Calculated properties

| Compound | Symmetry | System | Functional | Result | experiment |
|---|---|---|---|---|---|
| monoclinic ScO2 | C2/m, no. 12 | H_i center | r2SCAN with HSE06 band edges | transition level above valence band (+1/-1) 3.32 eV; transition level below conduction band (+1/-1) 2.00 eV | - |
| monoclinic C6H6AgBF4N4 | Pc, no. 7 | holes | r2SCAN+SOC | highest power factor over relaxation time (300 K) 6.7 ×10¹⁰ W/(m K² s); highest power factor over relaxation time (600 K) 11 ×10¹⁰ W/(m K² s); highest power factor over relaxation time (900 K) 13 ×10¹⁰ W/(m K² s) | - |
| tetragonal Ga4CoTi5 | P4/mmm, no. 123 | - | r2SCAN meta-GGA | field gradient Vzz (Co) 0.41 ×10²¹ V/m²; field gradient's asymmetry (Co) 0.00; quadrupole coupling size (Co) 4.15 MHz; highest NQR line (Co) 0.888 MHz | - |
| rhombohedral CdPb4STe4 | R-3m, no. 166 | uniaxial strain ∥ [1-100]: +3%, transverse dimensions constant | HSE06 hybrid DFT | theoretical smallest direct gap 1.111 eV; energy relative to the unstrained cell 5.187 meV/atom; uniaxial stress, positive in tension 1.594 GPa | - |
| triclinic GaY5S9 | P-1, no. 2 | (010) surface, outermost layer a half-occupied layer of S, subsurface S, from the bulk band edges | r2SCAN+rVV10 | surface ionization energy 7.02 eV | - |
| BaGa2Se4 | Cccm | - | r2SCAN+U ΔSCF, scaled to measurement | estimated energy of Ce³⁺'s lowest 4f-5d absorption 2.93 eV | - |
| LaZnPO | P4/nmm | - | r2SCAN meta-GGA | theoretical band gap 0.91 eV | band gap 1.5 eV (approximate) |
| tetragonal Pt2LaSi2 | P4/nmm, no. 129 | - | r2SCAN meta-GGA | permittivity at 633 nm (ε1) -0.45; permittivity at 633 nm (ε2) 13 | - |
| Y3Se2 | R-3m | - | r2SCAN+rVV10 | net magnetic moment 0.21 μB/atom | - |
| tetragonal Al3ZnLa | I4mm, no. 107 | - | r2SCAN meta-GGA | states at the Fermi level per eV per atom of its element (La 5d) 0.39; states at the Fermi level per eV per atom of its element (La 4f) 0.11; states at the Fermi level per eV per atom of its element (Zn 3d) 0.009; states at the Fermi level per eV per atom of its element (Al 3p) 0.17 | - |
| orthorhombic TaScLa2O7 | Imma, no. 74 | 300 K | r2SCAN meta-GGA | frequency below which heat is carried (50%) 71 cm-1; frequency below which heat is carried (90%) 320 cm-1 | - |
| orthorhombic Zn4PtPd3 | Pmmm, no. 47 | - | r2SCAN meta-GGA | permittivity at 633 nm (ε1) -6.2; permittivity at 633 nm (ε2) 10 | - |
| tetragonal CuSrO2 | - | - | EV93 | density of states within about 0.4 eV of the Fermi level 0.193 states/eV per atom | - |
| tetragonal Zn4O3S | I-42m, no. 121 | - | HSE06 hybrid DFT | electronic permittivity 4.32; refractive index 2.08; birefringence 0.023; reflectance below the gap 0.123; electronic polarisability 13.5 Å³ per formula unit | - |
| cubic Ru2VTi | Fm-3m, no. 225 | - | r2SCAN+SOC | orbital moments (spins along c, Ti) 0.004 μB; orbital moments (spins along a, Ti) 0.004 μB; orbital moments (spins along a, V) -0.007 μB | - |
| tetragonal Ga5Mn2Hf | I4/mmm, no. 139 | - | r2SCAN meta-GGA | elastic constant (C11) 189 GPa; elastic constant (C12) 43.1 GPa; elastic constant (C13) 61.6 GPa; elastic constant (C33) 182 GPa; elastic constant (C44) 72.5 GPa; elastic constant (C66) 69.1 GPa | - |